1. CaAl₂O(BO₃)₂ [R3̄c, no. 167]: derived from r2SCAN and from diffusion Monte Carlo on cohesion (with LDA's fixed nodes) volumetric cohesive energy E_coh/V calculated with diffusion QMC 0.496 eV/Å³